DFT results

Fe3TeO8 (space group P2), at 600 K / r2SCAN+U / median free path (heat carriers) 19 nm / median speed (heat carriers) 3.7 km/s / median lifetime (heat carriers) 4.5 ps
CaHI (space group P4/nmm), at 300 K / r2SCAN+rVV10 / median free path (heat carriers) 37 nm / median speed (heat carriers) 2.1 km/s / median lifetime (heat carriers) 16 ps
Bi₂EuO₄I (space group P4/mmm), T/K = 600 / DFT-r2SCAN / median free path (heat carriers) 7.4 nm / median speed (heat carriers) 2.0 km/s / median lifetime (heat carriers) 4.5 ps
CdGaPS (space group R3m), at 600 K / DFT-r2SCAN / median free path (heat carriers) 52 nm / median speed (heat carriers) 2.4 km/s / median lifetime (heat carriers) 23 ps
nordenskiöldine (CaSnB₂O₆), T/K = 300 / DFT-r2SCAN / median free path (heat carriers) 54 nm / median speed (heat carriers) 3.5 km/s / median lifetime (heat carriers) 12 ps
TaIrMgO₆ (space group P4₂nm), T/K = 300 / DFT-r2SCAN / median free path (heat carriers) 71 nm / median speed (heat carriers) 3.1 km/s / median lifetime (heat carriers) 23 ps
InSbTe₃ (space group R3m), T/K = 300 / r2SCAN+rVV10 / median free path (heat carriers) 10 nm / median speed (heat carriers) 1.4 km/s / median lifetime (heat carriers) 6.3 ps
Bi₂Te₂S (space group R3m), T/K = 300 / r2SCAN+rVV10 / median free path (heat carriers) 19 nm / median speed (heat carriers) 1.3 km/s / median lifetime (heat carriers) 14 ps
Pd₂V (space group Immm), T/K = 600 / DFT-r2SCAN / median free path (heat carriers) 6.5 nm / median speed (heat carriers) 2.2 km/s / median lifetime (heat carriers) 2.9 ps
Ba2SrSi6O12N2 (space group P-3), at 600 K / DFT-r2SCAN / median free path (heat carriers) 2.4 nm / median speed (heat carriers) 2.4 km/s / median lifetime (heat carriers) 1.7 ps
In₂MgGeN₄ (space group I4̄2m), T/K = 600 / DFT-r2SCAN / median free path (heat carriers) 110 nm / median speed (heat carriers) 3.4 km/s / median lifetime (heat carriers) 29 ps
AlSiSe₃ (space group P3̄1m), T/K = 600 / r2SCAN+rVV10 / median free path (heat carriers) 26 nm / median speed (heat carriers) 3.0 km/s / median lifetime (heat carriers) 7.6 ps